Simulation summary

the GaSb(110) (F-43m)/ZrO2(100) (P42/nmc) interface was studied in r2SCAN+rVV10, where its ideal work of separation (W_sep) equals 0.787 J/m2, its minimum atom–atom distance between film and substrate equals 1.82 Å and its interfacial dipole energy equals 1.42 eV.
Within r2SCAN, orthorhombic intermetallic Mg3Zn3In8 in Immm is found to have a spectral width of the hyperbolic regime of 0.00 eV and an interband ε2 averaged over 800–2500 nm of 73.
A Te_i (q = 0) center in monoclinic HgZn4S3Te2 in Cm (30-atom supercell) was studied in PBEsol (remark: doubtful: the result may have an error that comes from the set-up or the analysis), where its maximum host-atom displacement equals 2.181 Å.
Within r2SCAN, interfacial arsenic impurity on silicon lattice sites, MoSi2(001) on Si(110) (impurity sheet density 0.8×10¹⁴ cm⁻²) (remark: a nearly equal site gives another shift; the contact is strongly strained; the reference site may not be converged; an idealized interface; this method failed its lab check) is found to have a solute segregation energy ΔE_seg referenced to a bulk-like site in Si of -0.67 eV and a segregation energy E_seg from the MoSi2 interior of -0.99 eV.
Within r2SCAN, cubic magnesium platinum palladium silicide MgPtPdSi in F-43m is found to have a calculated density of 10.19 g cm⁻³, an average nearest-neighbor distance of 2.656 Å, a cell length a of 6.133 Å and an average Si-site bond length (8 nearest neighbors) of 2.656 Å.
Within HSE06, rhombohedral calcium cobalt rhodium oxide Ca3CoRhO6 in R-3c is found to have a calculated lowest direct bandgap of 1.55 eV, a calculated density of 4.82 g cm⁻³ and an E_hull (compound itself excluded from the hull) of 39 meV/atom.
monoclinic Bi3Sb2Te2 in C2/m was studied in r2SCAN+rVV10, where its G equals 12.7 GPa, its tensile modulus equals 34.4 GPa, its Poisson's ratio equals 0.35, its calculated density equals 7.68 g cm⁻³, its bulk modulus equals 38.7 GPa and its elastic anisotropy index Aᵁ equals 2.0.
Within r2SCAN+rVV10, orthorhombic barium indium titanium sulfide Ba2InTiS5 in Cmc21 (300 K) is found to have a phononic part of the thermal conductivity of 1.6 W/(m·K), a phonon thermal conductivity of the isotopically pure crystal of 1.6 W/(m·K), a phonon thermal conductivity for a grain size of 100 nm of 1.2 W/(m·K), a thermal diffusivity due to phonons of 1.0 mm²/s, a constant-volume heat capacity of 1.54 MJ/(m³ K) and a heat-capacity-weighted anharmonic linewidth (% of frequency) of 2.8.
Within r2SCAN, a (100)-oriented surface of monoclinic yttrium sulfide YS2 in P21/c is found to have a surface energy σ of 0.6 J/m2.
monoclinic potassium protactinium vanadium sulfide K3PaV2S6 in C2/m was studied in r2SCAN shifted to the HSE06 gap, where its n(589 nm, E ⊥ ab) equals 2.27, its refractive index along the b axis at 589 nm equals 2.75 and its na(589 nm) equals 2.75.
Within r2SCAN+U, trigonal zinc nickel manganese fluoride ZnNiMnF6 in P-31c (300 K) is found to have a lattice contribution to the thermal conductivity parallel to a of 5.9 W/(m·K), a lattice thermal conductivity along the b axis of 5.9 W/(m·K) and a κL along c of 4.6 W/(m·K).
tetragonal lanthanum magnesium boride LaMgB12 in P4/mmm was studied in r2SCAN, where its ⟨q_Bader⟩(La) equals 1.77 e, its ⟨q_Bader⟩(Mg) equals 1.78 e and its ⟨q_Bader⟩(B) equals -0.30 e.
Hf6MnGa2 in P-62m was studied in r2SCAN, where its volume per atom equals 19 A^3/atom.
Within HSE06, a nearest-neighbor As_Si–B_Ge pair in zinc-blende SiGe (long-range-ordered alloy) is found to have an association energy (Fermi level at the valence band maximum, > 0 is attractive) of 0.27 eV, an association energy (Fermi level in the middle of the gap, > 0 is attractive) of 0.27 eV, an association energy (Fermi level at the conduction band minimum, > 0 is attractive) of 0.27 eV and an association energy (neutral pair from neutral constituents, > 0 is attractive) of 1.37 eV.
tetragonal intermetallic Ba2SrAg in P4mm (cell parameters taken from Ba2SrZn) was studied in PBEsol, where its phonon-induced electrical resistivity parallel to the basal plane at room temperature equals 60.69 micro-ohm cm, its phonon-limited resistivity along the c axis at room temperature equals 61.66 micro-ohm cm, its electron-phonon coupling constant λ equals 0.393 and its conduction-electron mean free path at room temperature equals 5.440 nm.
Within r2SCAN, a (110)-oriented surface of Au (terminated by half a layer of Au over Au) is found to have an average surface stress (fxx + fyy)/2 (positive in tension) of 1.7 N/m.
Within r2SCAN+rVV10, monoclinic cesium mercury bromide CsHg2Br5 in P21/m is found to have an elastic constant C11 of 29.1 GPa, an elastic constant C12 of 8.4 GPa, an elastic constant C13 of 15.4 GPa, an elastic constant C22 of 29.7 GPa, an elastic constant C23 of 8.0 GPa and an elastic constant C33 of 24.7 GPa.
ScZrCu2 in P4/mmm was studied in r2SCAN, where its 450 nm reflectance equals 34 %, its 550 nm reflectance equals 46 %, its 633 nm reflectance equals 51 % and its 650 nm reflectance equals 52 %.
hexagonal potassium gadolinium oxide KGdO2 in P63/mmc was studied in r2SCAN shifted to the HSE06 gap, where its direct-transition absorption onset at α = 1 × 10⁴ cm⁻¹ equals 5.51 eV, its calculated absorption onset relative to the band gap equals 0.09 eV, its direct-transition absorption onset at α = 10 × 10⁴ cm⁻¹ equals 5.72 eV, its α_dir(589 nm) equals 0.00 per μm and its theoretical maximum power conversion efficiency of a 0.5 μm thick solar cell from direct absorption equals 0.0 %.
A Ge_i center in chalcopyrite-type ZnGeP2 (growth conditions giving the lowest defect formation energy) was studied in r2SCAN with HSE06 band edges, where its defect formation enthalpy with the Fermi energy at midgap equals 4.23 eV.
Within r2SCAN, hexagonal intermetallic NiPtGa in P63/mmc is found to have a resistivity–mean free path product along the worst axis of 31.1 ×10⁻¹⁶ Ω m².
Within r2SCAN, monoclinic intermetallic Ca3Zn4Sn2 in C2/m is found to have a mean Bader atomic volume of calcium of 14.6 Å³, a mean Bader atomic volume of zinc of 23.2 Å³ and a mean Bader atomic volume of tin of 35.9 Å³.
triclinic lutetium zirconium oxide Lu4Zr3O12 in P1 was studied in r2SCAN, where its formation energy equals -3.8 eV atom⁻¹.
O vacancy in SrZrO3 in Pnma (site 4c at 0.48 0.25 0.57, in the growth that favours it most) was studied in r2SCAN with HSE06 band edges (remark: further charges may be stable), where its defect formation enthalpy with the Fermi energy at midgap equals -1.69 eV.
Within r2SCAN, orthorhombic intermetallic ScPdAg in Cmcm is found to have a wavenumber of the lowest-lying optical phonon at the Brillouin zone centre (negative if imaginary) of 59.31 cm⁻¹.
trigonal InGaSeS in P3m1 was studied in r2SCAN+rVV10 shifted to the HSE06 gap, where its ordinary index no at 589 nm (E ⊥ c) equals 2.83 and its index of refraction along c at a wavelength of 589 nm equals 2.96.
Within r2SCAN+U+rVV10, Ca3VI8 in R-3m is found to have an electron eff. mass (ab plane) of 2.2 m_0 and an electron effective mass along c of 2.6 m_0.
Within r2SCAN and r2SCAN+rVV10, Al4Sb3As in P-43m is found to have a static εr of 11.
rhombohedral zinc iron vanadium oxide Zn2FeV3O8 in R-3m was studied in r2SCAN+U, where its V-site Vzz equals -8.14 ×10²¹ V/m², its (Vxx − Vyy)/Vzz at the V site equals 0.21, its absolute value of the nuclear quadrupole coupling constant of vanadium equals 10.2 MHz and its highest pure quadrupole resonance frequency of vanadium equals 2.18 MHz.
Within r2SCAN, cubic intermetallic ScRuPdSn in F-43m is found to have a shortest Ru–Sn distance of 2.79 Å, a shortest Sc–Pd distance of 2.79 Å and a shortest Sc–Ru distance of 2.79 Å.
Within r2SCAN, orthorhombic Ba2BN2F in Pnma (300 K) is found to have a third-order force as a percentage of the second-order force for classical thermal displacements of 19.
Ir2Si3 in P63/mmc was studied in r2SCAN, where its G equals 62.7 GPa, its tensile modulus equals 171 GPa, its Poisson's ratio equals 0.36, its calculated density equals 10.2 g cm⁻³, its bulk modulus equals 208 GPa and its elastic anisotropy index Aᵁ equals 3.6.